r2SCAN+rVV10 with HSE06 band edges gives Zn2TeSe in R3m a p-type pinning level above the valence band edge of -0.69 eV and an n-type doping limit below the CBM of -0.17 eV. r2SCAN with HSE06 band edges gives CuNb3O8 in P21/c (remark: only lower bounds) a p-type pinning level above the valence band edge of 0.02 eV and an n-type doping limit below the CBM of 1.19 eV. r2SCAN with HSE06 band edges predicts that LiBa2ReN4 in P21/m has a p-type pinning level above the valence band edge of 1.01 eV and an n-type doping limit below the CBM of -1.03 eV.